DFT results

With HSE06 hybrid DFT, we obtain for a neutral V$_{\mathrm{Tl}}$ center in TlCuF$_3$ in #140 (30-atom cell) an average DOS within approximately ±0.4 eV of the Fermi level of 0.168 states/eV per atom. Calculations on ZrP$_{12}$ in #225 with DFT-LDA yield an average DOS within approximately ±0.4 eV of the Fermi level of 0.852 states/eV per atom. Calculations on Ti$_2$W$_2$Co$_2$CuPt in #69 with rev-vdW-DF2 yield an average DOS within approximately ±0.4 eV of the Fermi level of 0.952 states/eV per atom. Calculations on SrNi$_2$Si$_2$N in #69 with DFT-LDA yield an average DOS within approximately ±0.4 eV of the Fermi level of 0.355 states/eV per atom. Calculations on CrPt$_3$ in #139 (spins up-up-down-down) with AM05 yield an average DOS within approximately ±0.4 eV of the Fermi level of 1.093 states/eV per atom, a largest single-site spin moment (m$_{max}$) of 2.264 Bohr magnetons and a ΔE relative to the FM-initialised state of -35.61 meV per Cr atom. When CrPt3 (Pm-3m) is measured, the ordered moment is 2.22 μB (for Cr, 300 K, ordered alloy). Calculations on a S$_{\mathrm{As}}$ center in NiAs-type aluminum arsenide (16.7% S) with N12 yield an average DOS within approximately ±0.4 eV of the Fermi level of 0.163 states/eV per atom. With HSE06 hybrid DFT, we obtain for a neutral Pt$_{\mathrm{Nb}}$ center in NbPt$_5$Pd$_2$ in #139 (32-atom cell) an average DOS within approximately ±0.4 eV of the Fermi level of 0.743 states/eV per atom. With r2SCAN+rVV10, we obtain for FePt2Pd2Ni3 in P2/m an average DOS within approximately ±0.4 eV of the Fermi level of 0.762 states/eV per atom, a spin polarisation in the vicinity of the Fermi level of -57.99 % and a largest single-site spin moment (m$_{max}$) of 3.344 Bohr magnetons. With HSE06 hybrid DFT, we obtain for GeSi$_{10}$C$_5$ in #156 (at 4 GPa) an average DOS within approximately ±0.4 eV of the Fermi level of 0.185 states/eV per atom. Calculations on a Zn$_{\mathrm{Au}}$ center in Nb$_3$Au$_2$ in #139 (1 in 10) with BLYP yield an average DOS within approximately ±0.4 eV of the Fermi level of 0.642 states/eV per atom. Calculations on Hf$_2$Zr$_2$Se$_3$S$_2$Te$_3$ in #6 with r2SCAN+D3(BJ) yield an average DOS within approximately ±0.4 eV of the Fermi level of 0.148 states/eV per atom and a max. Γ phonon freq. (computed cell) of 307.2 cm-1. With HSE12s, we obtain for Nb$_2$WAlC$_2$ in #186 an average DOS within approximately ±0.4 eV of the Fermi level of 0.343 states/eV per atom. Calculations on a neutral V$_{\mathrm{Au}}$ center in BaMgAu$_2$Ga in #119 (25-atom cell) with r2SCAN meta-GGA yield an average DOS within approximately ±0.4 eV of the Fermi level of 0.515 states/eV per atom. Calculations on NbW$_3$S$_8$ in #6 with v2-sregTM yield an average DOS within approximately ±0.4 eV of the Fermi level of 0.277 states/eV per atom. With r2SCAN meta-GGA, we obtain for Cd substituting for Al (next to 4 Cu) in CoCu3Al5 in C2 (1 in 20) an average DOS within approximately ±0.4 eV of the Fermi level of 0.393 states/eV per atom, a spin polarisation in the vicinity of the Fermi level of -18.20 %, a total spin magnetic moment of the cell of 6.154 Bohr magnetons and a largest single-site spin moment (m$_{max}$) of 1.751 Bohr magnetons. Calculations on Pd substituting for Ni (site 2 of 2) in Fe3Co2Ni2 in R3m (12.5% Pd) with r2SCAN meta-GGA yield an average DOS within approximately ±0.4 eV of the Fermi level of 0.906 states/eV per atom, a spin polarisation in the vicinity of the Fermi level of -70.12 %, a total spin magnetic moment of the cell of 53.82 Bohr magnetons and a largest single-site spin moment (m$_{max}$) of 2.909 Bohr magnetons. Calculations on Zr substituting for Tm in NaTmS2 in R-3m (25% Zr) with HISS yield an average DOS within approximately ±0.4 eV of the Fermi level of 0.178 states/eV per atom, a spin polarisation in the vicinity of the Fermi level of -89.47 %, a total spin magnetic moment of the cell of 5 Bohr magnetons and a largest single-site spin moment (m$_{max}$) of 1.956 Bohr magnetons. With optB88-vdW, we obtain for Ba$_2$Sr$_2$Mg$_4$SiGe$_3$ in #107 an average DOS within approximately ±0.4 eV of the Fermi level of 0.157 states/eV per atom. Calculations on SrPd$_4$Si in #51 with HSE03 yield an average DOS within approximately ±0.4 eV of the Fermi level of 0.270 states/eV per atom. With GGA-PBEsol, we obtain for a neutral V$_{\mathrm{Co}}$ center (site 3 of 5) in FeCo$_{14}$Ge in #123 (32-atom cell) an average DOS within approximately ±0.4 eV of the Fermi level of 1.223 states/eV per atom, a spin polarisation in the vicinity of the Fermi level of -52.98 %, a total spin magnetic moment of the cell of 45.23 Bohr magnetons and a largest single-site spin moment (m$_{max}$) of 2.473 Bohr magnetons. Calculations on a Ni$_{\mathrm{Cu}}$ center (site 2 of 2) in Cu$_3$Zn in #139 (1 in 24) with HSE06 hybrid DFT yield an average DOS within approximately ±0.4 eV of the Fermi level of 0.229 states/eV per atom. With r2SCAN meta-GGA, we obtain for indium bismuthide in #129 an average DOS within approximately ±0.4 eV of the Fermi level of 0.288 states/eV per atom. With r2SCAN meta-GGA, we obtain for Ta$_4$Te$_5$S$_3$ in #8 an average DOS within approximately ±0.4 eV of the Fermi level of 0.586 states/eV per atom. Calculations on B substituting for C in Mo2C in Pbcn (1 in 8) with BLYP yield an average DOS within approximately ±0.4 eV of the Fermi level of 0.580 states/eV per atom.